Calculated properties

Ba5CAs2 in I41/a / r2SCAN meta-GGA (remark: the magnetic order is undecided) / total spin moment: 2.02 μB per formula unit
Hf2C in Fd-3m / r2SCAN meta-GGA / net moment per formula unit: 0.00 μB
Ga2Zr in I4_1/amd / r2SCAN meta-GGA / total spin moment per formula unit: 0.00 μB
Fe2CsSiAs in I4mm / GGA-PBE (remark: another spin order may be lower) / total spin moment: 2.37 μB per formula unit